First-principles data

DFT (r2SCAN) gives Cu2BaS2 [C2/m, no. 12] a unit cell volume of 408.0 Å³ and a number of atoms in the cell of 20. DFT (r2SCAN) predicts that PdNi4La2Sb3 [P-4m2, no. 115] has a cell volume (Z = 1) of 194.2 Å³ and a volume per atom of 19.42 Å³.